With GW (G0W0@r2SCAN), we obtain for ordered Sr0.75Ca0.25O (Cmmm, #65) a calculated least direct gap of 5.75 eV, a quasiparticle weight at valence top of 0.76, a quasiparticle weight at conduction bottom of 0.84, a calculated band gap with spin-orbit coupling of 5.70 eV and a calculated least direct gap with spin-orbit coupling of 5.73 eV.